olivine GeMn2S4, temperature: 600 K / r²SCAN / phonon thermal conductivity 1.3 W/m-K / lattice thermal conductivity without isotope scattering 1.3 W/m-K / phonon thermal conductivity for a grain size of 100 nm 1.1 W/m-K / phonon thermal diffusivity 0.65 mm²/s / heat capacity at constant volume (Cv) 1.99 MJ/(m³ K) / heat-capacity-weighted relative anharmonic linewidth (% of phonon frequency) 7.0
full-Heusler GaRu2V / r²SCAN / square root of the Fermi-surface average of v_F² 4.16 10⁵ m/s / unscreened plasma frequency along a 2.13 eV / Drude plasma frequency for E ∥ b 2.13 eV / c-axis plasma frequency 2.13 eV
BaLi2Ga in R-3m / GGA-PBEsol / density of states within about 0.4 eV of the Fermi energy 0.721 states/eV per atom
cubic AlHfIrRu in No. 216 / r²SCAN / theoretical lowest direct bandgap 0.23 eV / theoretical Eg^SOC 0.08 eV